Computed values

| Compound | Symmetry | System | Functional | Remark | Result |
|---|---|---|---|---|---|
| La3PdPt2In3 | P-62m | - | r2SCAN meta-GGA | - | stiffness matrix element C11 123 GPa; stiffness matrix element C12 61.1 GPa; stiffness matrix element C13 78.3 GPa; stiffness matrix element C33 119 GPa; stiffness matrix element C44 44.2 GPa |
| orthorhombic K2MgH3F | Immm | at p = 1.5 GPa | DFT (PBEsol) | - | lowest optical phonon frequency at Γ (imaginary shown as negative) 115.5 cm^-1; mean high-frequency relative permittivity 2.891; polarization-averaged long-wavelength refractive index 1.700 |
| orthorhombic Y2Pt3Al5 | Cmc21 | - | r2SCAN meta-GGA | - | yttrium 4d occupation number per atom 2.2; EF-referenced center of mass of the occupied Y 4d partial DOS -2.70 eV; platinum 5d occupation number per atom 9.0; EF-referenced center of mass of the occupied Pt 5d partial DOS -4.04 eV; aluminum 3p occupation number per atom 2.2; EF-referenced center of mass of the occupied Al 3p partial DOS -3.34 eV |
| trigonal SrCdSbH | P3m1 | - | r2SCAN meta-GGA | - | energy above hull (E_hull) 13 meV/atom; crystal binding energy relative to isolated atoms 2.60 eV atom⁻¹; theoretical density 5.55 g/cm^3; formation energy with SOC -0.661 eV atom⁻¹ |
| monoclinic CsRbAgBi | P21/m | - | r2SCAN with spin–orbit coupling | - | valence-band spin splitting Δv 0.00 meV; linear spin-splitting coefficient for holes 0.00 eV Å; conduction-band spin splitting 0.00 meV; coefficient α of the linear-in-k spin splitting in the conduction band 0.00 eV Å |
| Rb2LiCrI6 | - | (10-10) film, about 14 Å thick (on the ordered crystal's own axes), with Br for the outermost I | DFT (PBEsol) | - | average nearest-neighbour interatomic distance 2.847 Å; thickness between the outermost atoms 10.72 Å; nearest-neighbor distance between a substituted site and the rest of the film 2.491 Å |
| orthorhombic Ca2SnGeN4 | Pmn21 | - | r2SCAN meta-GGA | - | maximum polar LO phonon wavenumber 793 cm^-1 |
| trigonal AgSbTe | P3m1 | - | r2SCAN+rVV10 | - | formation energy from the elements -0.03 eV atom⁻¹ |
| Ca2MoF8 | C2/m | - | r2SCAN+U | - | vibrational free energy at 50 K 53 meV/atom; vibrational free energy at 100 K 51 meV/atom; vibrational free energy at 200 K 41 meV/atom; vibrational free energy at 298 K 21 meV/atom; vibrational free energy at 600 K -76 meV/atom; vibrational free energy at 1000 K -263 meV/atom |
| monoclinic CuZn(SeO3)2 | P21/c | - | r2SCAN meta-GGA | - | NN Se–O separation 1.71 Å; NN Zn–O separation 1.93 Å; NN Cu–O separation 1.97 Å |
| Au5Cd | P-62m | - | r2SCAN meta-GGA | - | phonon-induced electrical resistivity parallel to the basal plane at 300 K 5.780 μΩ-cm; phonon-induced electrical resistivity in the c direction at 300 K 4.968 μΩ-cm; EPC constant λ 0.307; 300 K electron mean free path 18.27 nm |
| hexagonal TaW2MoP4 | P-6m2 | - | HSE06 hybrid DFT | - | density of states within about 0.2 eV of the Fermi energy 0.317 states/eV per atom |
| Rb3LaNp2Te6 | C2/m | - | r2SCAN+rVV10 | - | net magnetization 0.67 μB per atom |
| tetragonal CaCd4O5 | I4/m | - | r2SCAN meta-GGA | - | shear modulus of elasticity 58 GPa; Young's modulus of elasticity 154 GPa |
| tetragonal Zn8Al | I4/mmm | - | DFT (PBEsol) | without LO-TO splitting | highest phonon wavenumber at q = 0 (without LO–TO splitting) 236 cm^-1 |
| tetragonal AgCuIn2S4 | I-4 | neutral indium-site vacancy (V_In), Wyck. 2b, frac. coords. 0 0 0.5, In-rich environment | r2SCAN meta-GGA | - | unrelaxed E_form 4.28 eV |